| Formula | Space group | System | Method | Remark | Result |
|---|---|---|---|---|---|
| Mn$_{7}$Fe(PO$_{4}$)$_{12}$ | P1, #1 | - | r2SCAN+U | - | iron site moment 3.63 μ_B |
| TlSr(CO$_{3}$)$_{2}$ | C2/c, #15 | - | r2SCAN | - | ρλ along the worst axis 171 ×10⁻¹⁶ Ω m² |
| Na$_{3}$NpGe$_{2}$Te$_{6}$ | C2/m, #12 | - | r2SCAN+rVV10 | - | neptunium site moment 3.24 μ_B |
| NaLiCa2In2F12 | P3 | - | SevenNet-l3i5 (machine-learned potential) | - | atomic volume 12 Å³ per atom |
| Sr$_{2}$SeI$_{2}$ | P$\bar{3}$m1, #164 | using the Sr$_{2}$TeI$_{2}$ cell parameters | r2SCAN+D3(BJ) | without LO-TO splitting | highest-frequency Γ mode without LO–TO splitting 153 1/cm |
| ScGaS$_{3}$ | P6$_{1}$, #169 | - | r2SCAN | - | bulk elastic modulus 28 GPa |
| β-Sr2CrO4 | Pna21 | - | r2SCAN+U | - | Cr 3d orbital occupancy per atom 4.0; normalized first moment of the occupied Cr 3d projected density of states about the VBM -3.67 eV; O 2p orbital occupancy per atom 5.1; normalized first moment of the occupied O 2p projected density of states about the VBM -3.50 eV |
| K$_{3}$AuBr$_{2}$ | I4/mmm, #139 | - | r2SCAN+rVV10 shifted to the HSE06 gap | - | energy at which direct absorption first reaches 1 per micrometre 3.60 eV; computed absorption threshold measured from the band-gap energy 0.11 eV; energy at which direct absorption first reaches 10 per micrometre 3.61 eV; absorption coefficient at 589 nm from direct transitions 0.00 per μm; ideal solar cell efficiency η (thickness L = 0.5 μm, direct absorption) 0.9 % |
| Ho$_{5}$Ni$_{2}$In$_{4}$ | Pbam, #55 | - | r2SCAN | - | average Ho Bader charge 1.36 e; average Ni Bader charge -1.33 e; average In Bader charge -1.04 e |
| Hg$_{2}$Mg$_{6}$S$_{7}$Se | P3m1, #156 | using the Hg$_{2}$Cd$_{6}$S$_{7}$Se cell parameters | r2SCAN | - | average distance from each atom to its closest neighbor 2.545 Å; Mg-site bond length averaged over the 4 nearest neighbours 2.548 Å |
| GaN | - | Cr migration by the interstitial mechanism, wurtzite, charge +3, unpaired electrons: 3 | RPA+ on r2SCAN's orbitals | this method missed its lab check | diffusion barrier in the (0 0 1) plane 2.21 eV |
| Pm-3m SrMnO3(111) on R-3m Ba3P2O8(0001) | - | - | r2SCAN+rVV10 with HSE06 band edges | - | band offset VBM(film) − VBM(substrate) 0.56 eV; band offset CBM(film) − CBM(substrate) -4.55 eV |
| antifluorite Mg$_{2}$Pb | - | for T = 300 K | r2SCAN | - | lattice component of thermal conductivity (κ$_{l}$) 7.2 W/mK; isotopically pure lattice thermal conductivity 7.4 W/mK; phonon thermal conductivity for a grain size of 100 nm 4.8 W/mK; lattice thermal diffusivity 4.9 mm²/s; constant-volume heat capacity 1.48 MJ/(m³ K); heat-capacity-weighted anharmonic phonon linewidth as a percentage of frequency 1.3 |
| Pd$_{4}$Ag$_{2}$Au$_{5}$ | P$\bar{1}$, #2 | - | r2SCAN | - | N(E$_{F}$) with SOC 0.29 per eV per atom |
| Hf$_{2}$Pt$_{3}$Zn$_{2}$ | C2/m, #12 | - | r2SCAN | - | ρλ along the worst axis 27.2 ×10⁻¹⁶ Ω m² |
| Zr$_{2}$PdN | R$\bar{3}$m, #166 | - | LDA | - | computed energy gap 0.0 eV |
| K6Cl5F | C2/m | - | r2SCAN+rVV10 shifted to the HSE06 gap | - | refractive index n (λ → ∞) 1.53; high-frequency relative permittivity 2.34; real part of the complex refractive index at 589 nm 1.55; long-wavelength refractive-index anisotropy 0.001; 589 nm birefringence 0.001; Abbe coefficient 53 |
| LiSr2Pd4As3 | P-4m2 | - | r2SCAN | - | unscreened plasma energy of the conduction electrons 3.39 eV; unscreened plasma energy (minimum over polarisation directions) 2.70 eV; lowest plasmon excitation energy 13.35 eV; negative of the ratio of the real to the imaginary part of the permittivity at 633 nm 0.30; solar absorptivity of the opaque material 49 % |
| C10H9BrO5 | P-1 | - | r2SCAN+rVV10 | - | modulus of elasticity in shear 4.8 GPa; Young's modulus E 12.8 GPa; Poisson's ratio (μ) 0.34; density 2.00 g/cm3; bulk modulus 12.6 GPa; universal elastic anisotropy (A$_{U}$) 5.0 |
| Y2GaGe | Amm2 | - | r2SCAN | - | electronic DOS at the Fermi energy 0.35 per eV per atom |
| Zr$_{2}$W$_{2}$C$_{3}$ | R$\bar{3}$m, #166 | - | PBEsol | - | elastic stiffness coefficient c$_{33}$ 483.6 GPa; elastic stiffness coefficient c$_{44}$ 123.4 GPa; Poisson's ratio (Hill) 0.279; longitudinal wave speed c$_{L}$ in a polycrystal 6.489 km s⁻¹; isotropic aggregate V$_{S}$ 3.594 km s⁻¹; θ$_{D}$ from the mean sound velocity 514.8 K |
| Mg$_{5}$Rh$_{2}$ZnIn$_{2}$ | P4/mbm, #127 | - | r2SCAN | - | unscreened plasma energy of the conduction electrons 4.80 eV; unscreened plasma energy (minimum over polarisation directions) 3.52 eV; lowest plasmon excitation energy 12.24 eV; negative of the ratio of the real to the imaginary part of the permittivity at 633 nm 0.62; solar absorptivity of the opaque material 29 %; daylight transmittance of a 10 nm film 25 % |
| RbOH·H$_{2}$O | P2$_{1}$/c, #14 | - | r2SCAN | - | E$_{hull}$ 0.0 meV per atom; cohesive energy (E$_{coh}$) 3.53 eV/atom; density 2.90 g/cm3 |
| In$_{2}$SbS | P4/mmm, #123 | - | HISS | - | density of states within about 0.2 eV of the Fermi energy 0.244 states/eV per atom; Voigt–Reuss–Hill shear modulus 34.41 GPa; VRH Young's modulus 87.93 GPa; elastic stiffness coefficient c$_{11}$ 115.5 GPa; elastic stiffness coefficient c$_{12}$ 63.42 GPa; elastic stiffness coefficient c$_{13}$ 28.47 GPa |